1. gray antimony (Sb), -2.25% biaxial strain in the (10-10) plane: DFT-PBEsol (remark: doubtful) isotropically averaged Drude plasma energy 3.499 eV, direction-averaged ρλ 43.63 10⁻¹⁶ Ω m²